Calculated properties

crystal, symmetry, method, result
β-BaZn₂As₂, I4/mmm, r2SCAN meta-GGA, distance to the convex hull 28 meV per atom; E_coh per atom 2.96 eV per atom; D(EF) 0.007 per eV per atom; bare electronic specific heat coefficient γ 0.080 mJ/(mol K²); volumetric mass density 6.02 g/cm³
Ta2FeNi9, P4/mmm, r2SCAN meta-GGA, distance to the convex hull 70 meV per atom; E_coh per atom 5.41 eV per atom; D(EF) 0.71 per eV per atom; bare electronic specific heat coefficient γ 20.2 mJ/(mol K²); volumetric mass density 11.22 g/cm³; spin-orbit-corrected formation energy per atom -0.205 eV per atom
Y₂FeCuC, P4/mmm, r2SCAN meta-GGA, distance to the convex hull 26 meV per atom; E_coh per atom 5.15 eV per atom; D(EF) 0.40 per eV per atom; bare electronic specific heat coefficient γ 4.75 mJ/(mol K²); volumetric mass density 5.70 g/cm³
Sr₄AgIn, P2₁/m, r2SCAN meta-GGA, distance to the convex hull 80 meV per atom; E_coh per atom 2.33 eV per atom; D(EF) 0.76 per eV per atom; bare electronic specific heat coefficient γ 10.74 mJ/(mol K²); volumetric mass density 4.10 g/cm³
Y₂Rh₅Ga₂Sb, P4/mbm, r2SCAN meta-GGA, distance to the convex hull 0.0 meV per atom; E_coh per atom 5.23 eV per atom; D(EF) 0.28 per eV per atom; bare electronic specific heat coefficient γ 6.6 mJ/(mol K²); volumetric mass density 9.29 g/cm³; spin-orbit-corrected formation energy per atom -0.862 eV per atom
BaMo₃Se₃, P6₃/m, r2SCAN meta-GGA, distance to the convex hull 61 meV per atom; E_coh per atom 4.77 eV per atom; D(EF) 0.35 per eV per atom; bare electronic specific heat coefficient γ 5.88 mJ/(mol K²); volumetric mass density 6.91 g/cm³
Pd₂PtZn₆, C2/c, r2SCAN meta-GGA, distance to the convex hull 13 meV per atom; E_coh per atom 2.99 eV per atom; D(EF) 0.22 per eV per atom; bare electronic specific heat coefficient γ 4.59 mJ/(mol K²); volumetric mass density 10.52 g/cm³; spin-orbit-corrected formation energy per atom -0.456 eV per atom
Ti₄FeRh, P4/mmm, r2SCAN meta-GGA, distance to the convex hull 41 meV per atom; E_coh per atom 5.18 eV per atom; D(EF) 0.71 per eV per atom; bare electronic specific heat coefficient γ 10.02 mJ/(mol K²); volumetric mass density 6.60 g/cm³
Ca7Pd3, P63mc, r2SCAN meta-GGA, distance to the convex hull 19 meV per atom; E_coh per atom 3.17 eV per atom; D(EF) 0.61 per eV per atom; bare electronic specific heat coefficient γ 14.3 mJ/(mol K²); volumetric mass density 3.37 g/cm³
MgCo₂P₂, I4/mmm, r2SCAN meta-GGA, distance to the convex hull 24 meV per atom; E_coh per atom 4.17 eV per atom; D(EF) 0.33 per eV per atom; bare electronic specific heat coefficient γ 3.85 mJ/(mol K²); volumetric mass density 5.34 g/cm³
Co₂Pd₄As₃, Amm2, r2SCAN meta-GGA, distance to the convex hull 49 meV per atom; E_coh per atom 4.09 eV per atom; D(EF) 0.32 per eV per atom; bare electronic specific heat coefficient γ 6.75 mJ/(mol K²); volumetric mass density 10.06 g/cm³
CaYCuSi₃, Fmmm, r2SCAN meta-GGA, distance to the convex hull 18 meV per atom; E_coh per atom 4.68 eV per atom; D(EF) 0.38 per eV per atom; bare electronic specific heat coefficient γ 5.46 mJ/(mol K²); volumetric mass density 3.97 g/cm³
Zr₇S₁₂, P1̄, r2SCAN meta-GGA, distance to the convex hull 10 meV per atom; E_coh per atom 5.79 eV per atom; D(EF) 0.34 per eV per atom; bare electronic specific heat coefficient γ 15.2 mJ/(mol K²); volumetric mass density 4.05 g/cm³
ScTiIr, Pnma, r2SCAN meta-GGA, distance to the convex hull 0.0 meV per atom; E_coh per atom 6.13 eV per atom; D(EF) 0.92 per eV per atom; bare electronic specific heat coefficient γ 6.54 mJ/(mol K²); volumetric mass density 8.69 g/cm³; spin-orbit-corrected formation energy per atom -0.858 eV per atom
Y₅Ga₂Si₂, Cmce, r2SCAN meta-GGA, distance to the convex hull 76 meV per atom; E_coh per atom 4.68 eV per atom; D(EF) 0.84 per eV per atom; bare electronic specific heat coefficient γ 17.82 mJ/(mol K²); volumetric mass density 4.89 g/cm³
Y₃Ga₂Ge₂, C2/m, r2SCAN meta-GGA, distance to the convex hull 51 meV per atom; E_coh per atom 4.52 eV per atom; D(EF) 0.50 per eV per atom; bare electronic specific heat coefficient γ 8.19 mJ/(mol K²); volumetric mass density 5.91 g/cm³
RbNbNiS₃, P2₁/m, r2SCAN meta-GGA, distance to the convex hull 1 meV per atom; E_coh per atom 4.63 eV per atom; D(EF) 0.08 per eV per atom; bare electronic specific heat coefficient γ 1.14 mJ/(mol K²); volumetric mass density 4.27 g/cm³
LaCo₂In₅, Immm, r2SCAN meta-GGA, distance to the convex hull 125 meV per atom; E_coh per atom 3.35 eV per atom; D(EF) 0.47 per eV per atom; bare electronic specific heat coefficient γ 8.80 mJ/(mol K²); volumetric mass density 7.92 g/cm³
V₂Co₃Pt₄, C2/m, r2SCAN meta-GGA, distance to the convex hull 56 meV per atom; E_coh per atom 5.49 eV per atom; D(EF) 0.78 per eV per atom; bare electronic specific heat coefficient γ 16.65 mJ/(mol K²); volumetric mass density 14.59 g/cm³; spin-orbit-corrected formation energy per atom -0.348 eV per atom
Rb₂Np₂S₅, Cmce, r²SCAN+rVV10, distance to the convex hull 38 meV per atom; E_coh per atom 4.73 eV per atom; D(EF) 0.04 per eV per atom; bare electronic specific heat coefficient γ 0.72 mJ/(mol K²); volumetric mass density 5.78 g/cm³; spin-orbit-corrected formation energy per atom -1.733 eV per atom
BaPt3In4, R-3m, r2SCAN meta-GGA, distance to the convex hull 104 meV per atom; E_coh per atom 4.22 eV per atom; D(EF) 0.44 per eV per atom; bare electronic specific heat coefficient γ 8.24 mJ/(mol K²); volumetric mass density 9.74 g/cm³; spin-orbit-corrected formation energy per atom -0.599 eV per atom
SrRhGeN, P4/nmm, r2SCAN meta-GGA, distance to the convex hull 0.0 meV per atom; E_coh per atom 4.82 eV per atom; D(EF) 0.12 per eV per atom; bare electronic specific heat coefficient γ 1.16 mJ/(mol K²); volumetric mass density 6.48 g/cm³
Co₇As₄, Amm2, r2SCAN meta-GGA, distance to the convex hull 151 meV per atom; E_coh per atom 4.05 eV per atom; D(EF) 0.34 per eV per atom; bare electronic specific heat coefficient γ 8.8 mJ/(mol K²); volumetric mass density 8.66 g/cm³
Y₅Ni₂Ga, I4/mcm, r2SCAN meta-GGA, distance to the convex hull 25 meV per atom; E_coh per atom 4.47 eV per atom; D(EF) 0.93 per eV per atom; bare electronic specific heat coefficient γ 17.52 mJ/(mol K²); volumetric mass density 5.54 g/cm³